Simulation summary

Crystal, Space group, System, Method, Remark, Result, expt.
Al2O3(100) [C2/m]/Al(100) [Fm-3m], -, -, r2SCAN+rVV10, this method missed its lab check, static permittivity of the film along the normal 8.13, -
orthorhombic Zn8Mg3Y3, No. 71, -, r²SCAN, -, elastic constant (C44) 48.0 GPa; elastic constant (C55) 39.1 GPa; elastic constant (C66) 57.1 GPa, -
Ag2PSe3, P212121, "interstitial H, in the growth that favours it most", r2SCAN with HSE06 band edges, further charges may be stable, formation energy with Fermi level at valence band top (charge +1) 0.76 eV; formation energy with Fermi level at valence band top (charge -1) 2.44 eV, -
YAuSnTe3, Pnma, -, r2SCAN+rVV10, -, computed band gap 0.76 eV, -
orthorhombic Zn2NBr, No. 33, -, r²SCAN, -, electron Frohlich coupling 2.08; electron polaron binding 42 meV; electron polaron mass 0.35 m_e; hole Frohlich coupling 5.79; mean longitudinal polar phonon 20 meV, -
rutile TiO2, P42/mnm, interstitial C, r2SCAN with HSE06 band edges, -, unpaired electrons (charge +4) 0.00; unpaired electrons (charge +3) 1, -
rhombohedral SRO (SrRuO3), No. 167, -, r²SCAN, -, Curie temperature 577 K; mean field temperature 776 K; Curie Weiss temperature 776 K; magnon bandwidth 423 meV, "SrRuO3 (Pnma): Curie temperature = 162 K (specific heat jump), Curie-Weiss temperature = 164 K (polycrystal, Curie-Weiss fit)"
Sc3InN(100) [Pm-3m]/LaVO4(001) [P21/c] stack, -, -, r2SCAN+rVV10 with HSE06 band edges, this method failed a lab check: a barrier's change between two metals on one substrate, electron barrier 0.637 eV; hole barrier 4.48 eV, -
hexagonal NiHf6Si2, No. 189, -, r²SCAN, -, interband ε2 (0.5 eV) 79; interband ε2 (0.75 eV) 32; interband ε2 (1 eV) 24; interband ε2 (1.25 eV) 23; interband ε2 (1.5 eV) 24; interband ε2 (2 eV) 21, -
La4N3, R-3m, -, r2SCAN+rVV10, "metallic, and in good metals electrons carry most of the heat", bulk over shear modulus 3.00; longitudinal sound speed 4.02 km/s; transverse sound speed 1.93 km/s; mean sound speed 2.17 km/s; Debye temperature 231 K; minimum lattice thermal conductivity 0.56 W/(m K), -
TiIr3(110) [Pm-3m]/NbC(100) [Fm-3m], -, -, r2SCAN+rVV10, -, work of separation 3.53 J/m²; shortest distance across 2.03 Å; contact potential 1.07 eV, -
tetragonal Rh4RuFeSc2B2, No. 127, -, r²SCAN, -, volume 13.0 Å³/atom, -